First-principles data

C<sub>10</sub>H<sub>8</sub>Br<sub>2</sub>CdN<sub>2</sub> (space group #15) | r2SCAN+rVV10 shifted to the HSE06 gap | onset of direct absorption at 1 per μm: 3.63 eV | calculated onset above band gap: 0.08 eV | onset of direct absorption at 10 per μm: 4.07 eV | direct absorption at 589 nm: 0.00 per μm | efficiency of an ideal solar cell 0.5 μm thick by direct absorption: 0.6 %
In<sub>4</sub>Al<sub>2</sub>SbAs<sub>5</sub> (space group #156) | DFT-LDA (remark: doubtful: it includes the strain energy of another functional's geometry) | formation energy: -0.21 eV per atom
Sc6Ir5In (space group Immm) | DFT (r2SCAN) | field gradient Vzz (In): -2.55 ×10²¹ V/m² | field gradient's asymmetry (In): 0.26 | quadrupole coupling size (In): 47.5 MHz | highest NQR line (In): 7.88 MHz
Ba2FeInO5 (space group Imma) | r2SCAN+U | volume: 15.9 Å³ per atom
RhSbS<sub>3</sub> (space group #62) | DFT (r2SCAN) | calculated band gap: 0.76 eV
PbO<sub>2</sub> (lead dioxide) (space group #62) | hybrid DFT (HSE06) | calculated band gap: 0.47 eV; vs measured: PbO2 (β, P42/mnm): optical gap = 1.7 eV
cobalt gallium germanide (Co<sub>4</sub>Ga<sub>3</sub>Ge) (space group #123) | DFT (r2SCAN) | interband ε2 (0.5 eV): 44 | interband ε2 (0.75 eV): 31 | interband ε2 (1 eV): 20 | interband ε2 (1.25 eV): 17 | interband ε2 (1.5 eV): 17 | interband ε2 (2 eV): 15
Ni<sub>2</sub>HfGeO<sub>6</sub> (space group #146) | r2SCAN+U | highest phonon frequency: 757 cm-1 | highest longitudinal phonon frequency at gamma: 757 cm-1 | mean phonon frequency: 372 cm-1 | Debye temperature of the mean phonon frequency: 713 K | widest phonon gap: 49 cm-1 | zero point energy: 69.1 meV/atom
Pd<sub>6</sub>AgAu intermetallic (space group #12) | DFT (r2SCAN) | magnetisation: 0.13 T | spin polarisation at Fermi level: -58 %
ZnNi<sub>2</sub>In intermetallic (space group #123) | hybrid DFT (HSE06) | bulk modulus: 139 GPa
ε1-copper germanide (space group #59) | DFT (r2SCAN) (remark: without LO-TO splitting) | highest zone-center phonon: 241 cm⁻¹
barium strontium indium oxide (BaSr<sub>2</sub>InO) (space group #123), neutral Sr vacancy (V<sub>Sr</sub>), 30 atoms per supercell, pure elements as reference | MACE-MPA-0 (machine-learned potential) | formation energy: 1.09 eV
Cu2NiPSe4 (space group P1) | DFT (r2SCAN) | largest spin moment within a sphere: 0.77 μB
sodium manganese iridium sulfide (Na<sub>2</sub>MnIr<sub>2</sub>S<sub>6</sub>) (space group #12) | DFT (r2SCAN) | nearest neighbours (Ir–S): 2.38 Å | nearest neighbours (Mn–S): 2.38 Å | nearest neighbours (Na–S): 2.86 Å
Na<sub>2</sub>Pd(OH)<sub>6</sub> (space group #147) | r2SCAN+rVV10 | electrons per atom (filled shells, Pd 4d): 7.9 | band centre from the valence band top (filled shells, Pd 4d): -3.26 eV | electrons per atom (filled shells, O 2p): 5.0 | band centre from the valence band top (filled shells, O 2p): -2.97 eV | electrons per atom (filled shells, H 1s): 0.3 | band centre from the valence band top (filled shells, H 1s): -5.62 eV
Zr<sub>4</sub>Sb<sub>2</sub>AsP (space group #164) | PBEsol with spin–orbit coupling | highest phonon energy: 48 meV
lanthanum rhodium zinc germanide (La<sub>2</sub>Rh<sub>4</sub>ZnGe<sub>3</sub>) (space group #115) | DFT (r2SCAN) | interband ε2 (3 eV): 13 | interband ε2 (5 eV): 7.5
barium bismuth scandium oxide (Ba<sub>4</sub>Bi<sub>3</sub>ScO<sub>12</sub>) (space group #229) | DFT (r2SCAN) | volume: 15.7 Å³ per atom
C<sub>16</sub>H<sub>12</sub>N<sub>6</sub>O<sub>2</sub> (space group #14) | r2SCAN+rVV10 | nearest neighbours (C–H): 1.08 Å | nearest neighbours (C–N): 1.30 Å | nearest neighbours (C–O): 1.34 Å | nearest neighbours (C–C): 1.38 Å
Mg<sub>2</sub>AgGaSeS<sub>3</sub> (space group #8) | DFT (PBEsol) | volume: 22.5 Å³ per atom
barium scandium oxide (BaSc<sub>4</sub>O<sub>6</sub>) (space group #63) | DFT (r2SCAN) | volume: 12.6 Å³ per atom
Y<sub>4</sub>CuZn<sub>2</sub>Ga intermetallic (space group #166) | DFT (r2SCAN) | electrons per atom (filled shells, Ga 4s): 1.2 | band centre from the Fermi level (filled shells, Ga 4s): -6.35 eV | electrons per atom (filled shells, Ga 4p): 2.7 | band centre from the Fermi level (filled shells, Ga 4p): -1.88 eV
AgBO<sub>2</sub> (silver metaborate) (space group #15) | r2SCAN+rVV10 | elastic constant (C44): 3.7 GPa | elastic constant (C55): 60.1 GPa | elastic constant (C66): 16.0 GPa | elastic constant (C15): 51.9 GPa | elastic constant (C25): 10.4 GPa | elastic constant (C35): -57.4 GPa
Pt<sub>3</sub>Sn<sub>2</sub>Bi intermetallic (space group #63) | DFT (r2SCAN) | field gradient Vzz (Sn): 5.61 ×10²¹ V/m² | field gradient's asymmetry (Sn): 0.20 | field gradient Vzz (Bi): -6.07 ×10²¹ V/m² | quadrupole coupling size (Bi): 61.9 MHz | highest NQR line (Bi): 10.3 MHz
Ca2Ir4GaSi3 (space group P-4m2) | DFT (r2SCAN) | resistivity times mean free path along worst axis: 30.7 ×10⁻¹⁶ Ω m²
Rb<sub>2</sub>Na<sub>2</sub>SeTe (space group #99) | r2SCAN+D3(BJ) | calculated smallest direct gap: 2.543 eV
yttrium tantalum oxide (Y<sub>3</sub>TaO<sub>7</sub>) (space group #20) | DFT (r2SCAN) | lattice thermal conductivity along a at 300 K by the Boltzmann equation in r2SCAN: 2.15 W/(m K) | lattice thermal conductivity along b at 300 K by the Boltzmann equation in r2SCAN: 2.12 W/(m K) | lattice thermal conductivity along c at 300 K by the Boltzmann equation in r2SCAN: 3.16 W/(m K) | free path beyond which half of the heat is carried at 300 K by the Boltzmann equation in r2SCAN: 17.5 nm | mean lattice thermal conductivity with one isotope of each element at 300 K by the Boltzmann equation in r2SCAN: 2.48 W/(m K) | share of the heat-carrying phonons' scattering that is by four-phonon collisions at 300 K by the Boltzmann equation in r2SCAN: 22.8 %
TaPtPd<sub>4</sub> intermetallic (space group #10) | r2SCAN+rVV10 | density of states within about 0.4 eV of the Fermi level: 0.551 states/eV per atom
hafnium gallium nitride (Hf<sub>2</sub>GaN) (space group #160) | DFT (r2SCAN) | density of states within about 0.2 eV of the Fermi level: 0.326 states/eV per atom | mean Fermi velocity: 5.602 10⁵ m/s
spinel cobalt chromite (space group #227) | r2SCAN+U | largest atomic moment: 2.48 μB | magnetisation: 0.48 T | lead of parallel spins over the best other order: -50 meV per magnetic atom; vs measured: saturation moment per atom = 0.0257 μB (spinel, 4 K)
TeSe<sub>2</sub> (space group #4), p-type carriers | HSE06 with spin–orbit coupling | Seebeck coefficient at 300 K (doping 1e+18 per cm³): 454 μV/K | Seebeck coefficient at 300 K (doping 1e+19 per cm³): 263 μV/K | Seebeck coefficient at 300 K (doping 1e+20 per cm³): 124 μV/K | Seebeck coefficient at 300 K (doping 1e+21 per cm³): 30 μV/K
Zr<sub>6</sub>CN<sub>2</sub> (space group #162), (2-1-11) surface | DFT (r2SCAN) | work function: 3.42 eV